Formula  Symmetry  System  Theory  Remark  Result
Na (110) bonded to orthorhombic perovskite-structured CaTiO₃ (001)  -  -  r2SCAN+rVV10 with HSE06 band edges  -  electron barrier -0.15 eV
Ca₄GeS₅  I4  -  r2SCAN  -  isochoric specific heat at 298 K 0.588 J/(g K)
β-LiAl  Fd-3m  (110) surface, ending in LiAl over LiAl  r2SCAN  -  tensile surface stress averaged over directions 1.0 N/m
C2/m CuAl(11-2) on Fm-3m CaO(100)  -  -  r2SCAN+rVV10 with HSE06 band edges  this method failed a lab check: a barrier's change between two metals on one substrate  electron barrier 2.02 eV; hole barrier 3.29 eV
Sr-Ca-Mg compound Sr₁₂Ca₆Mg  R3̄  -  r2SCAN  -  energy above hull 50 meV/atom; cohesive energy 1.85 eV/atom; density 2.24 g/cm³
Ti-In-Bi compound Ti₅In₂Bi  I4/mmm  (100) slab, 8.4 Å thick film  r2SCAN  -  mean distance to the nearest neighbour 2.869 Å; distance between the film's outermost nuclei 6.812 Å; shortest distance between two atoms 2.782 Å
Ag3AsS4  P-43n  electrons  HSE06 + SOC  -  Seebeck coefficient at 900 K (doping 1e+18 per cm³) -462 μV/K; Seebeck coefficient at 900 K (doping 1e+19 per cm³) -270 μV/K; Seebeck coefficient at 900 K (doping 1e+20 per cm³) -126 μV/K
Mg15NiS16  Im-3m  -  r2SCANh  the magnetic order is undecided  largest atomic moment 1.59 μB; magnetisation 0.04 T; lead of parallel spins over the best other order -1 meV per magnetic atom
RbCuScCl6  C2  -  r2SCAN+rVV10  -  electron effective mass 10.00 m_e
MnPd2Au2  C2/m  -  r2SCAN  -  states at the Fermi level per eV per atom of its element (Mn 3d) 0.20; states at the Fermi level per eV per atom of its element (Pd 4d) 0.25; states at the Fermi level per eV per atom of its element (Au 5d) 0.082
C₄Br₄S₃  P1̄  (010) in-plane biaxial strain of -1.5%  r2SCAN+D3(BJ)  doubtful  hole mass (harmonic mean over directions) 3.119 m_e
Sc-Rh-In-Ga compound Sc₄RhInGa₂  R3̄m  -  r2SCAN  -  reflectance (450 nm) 46 %; reflectance (550 nm) 45 %; reflectance (633 nm) 46 %; reflectance (650 nm) 47 %